Calculated properties

Formula  Symmetry  System  Method  Remark  Result
La2CoO5  P1  -  r2SCAN+U  -  hole mass (at 5° from the normal to the ac plane) 2.7 m_e; hole mass (at 5° from a) 6.8 m_e
TiNb₅Sn₂  P-4m2  -  r²SCAN  -  mean Bader charge (Ti) 1.04 e; mean Bader charge (Nb) 0.23 e; mean Bader charge (Sn) -1.09 e
Cr₄RuRh  F-43m  -  r²SCAN  -  plasma frequency 4.50 eV; rms Fermi velocity 3.51 ×10⁵ m/s; resistivity times mean free path 10.0 ×10⁻¹⁶ Ω m²
C₄H₄ON₂S  P-1  -  r2SCAN+rVV10 shifted to the HSE06 gap  -  onset of direct absorption at 1 per μm 4.13 eV; calculated onset above band gap 0.14 eV; onset of direct absorption at 10 per μm 4.25 eV; direct absorption at 589 nm 0.00 per μm; efficiency of an ideal solar cell 0.5 μm thick by direct absorption 0.0 %
Cs₂IBr₃  Cm  -  PBEsol  doubtful: the cell and its end members may not have kept one structure  energy of mixing from CsBr2 and CsI2 in the C2/m structure -29.69 meV/atom
technetium(III) bromide  Pmmn  -  r2SCAN+rVV10  -  highest phonon frequency 274 cm-1; mean phonon frequency 143 cm-1; Debye temperature of the mean phonon frequency 274 K; widest phonon gap 0 cm-1; zero point energy 26.6 meV/atom; isochoric specific heat at 298 K 0.281 J/(g K)
Ti4NiZn5  P4/mmm  -  r²SCAN  -  electrons per atom (filled shells, Ti 3d) 3.2; band centre from the Fermi level (filled shells, Ti 3d) -1.50 eV; electrons per atom (filled shells, Ni 3d) 9.1; band centre from the Fermi level (filled shells, Ni 3d) -1.78 eV; electrons per atom (filled shells, Zn 3d) 9.9; band centre from the Fermi level (filled shells, Zn 3d) -7.28 eV
Tl₂PbBr₄  C2/m  uniaxial strain ε = -1.2% along [100]  mBEEF  -  electron effective mass 0.35 electron masses
Y₂AgAu₆  C2/m  -  r²SCAN  -  plasma frequency 4.39 eV; rms Fermi velocity 5.72 ×10⁵ m/s; resistivity times mean free path 16.3 ×10⁻¹⁶ Ω m²; lowest plasma frequency 3.58 eV; highest plasma frequency 5.19 eV; resistivity times mean free path along best axis 12.1 ×10⁻¹⁶ Ω m²
MgRu₂Si  Fm-3m  -  r²SCAN  -  formation energy -0.36 eV per atom
Sr2Os3B5  C2  -  r²SCAN  -  interband ε2 (0.5 eV) 20; interband ε2 (0.75 eV) 19; interband ε2 (1 eV) 15; interband ε2 (1.25 eV) 13; interband ε2 (1.5 eV) 11; interband ε2 (2 eV) 11
Na₂MgUSe₄  P2/m  -  r2SCAN+rVV10 shifted to the HSE06 gap  -  calculated onset above band gap 0.47 eV; onset of direct absorption at 10 per μm 3.03 eV; direct absorption at 589 nm 0.00 per μm; efficiency of an ideal solar cell 0.5 μm thick by direct absorption 8.0 %